First-principles data

Crystal  Symmetry  Functional  ωp [eV]  r.m.s. Fermi speed [×10⁵ m/s]  ρλ [×10⁻¹⁶ Ω m²]  ωp,min [eV]  Largest principal plasma frequency [eV]  Resistivity scaling figure of merit ρλ for the best axis [×10⁻¹⁶ Ω m²]
TaMoCo  Ima2  r²SCAN  3.33  2.46  11.9  3.27  3.37  11.3